First-principles data

Task: estimate the PET-OMat-S (machine-learned potential) result for SrCa3Ag6In2 (Pm).
Answer: volume 25.4 Å³ per atom

Task: estimate the PET-OMat-S (machine-learned potential) result for PtZnC4N4 (P42/mcm, No. 132) (at a pressure of 3 GPa).
Answer: volume 17.3 Å³ per atom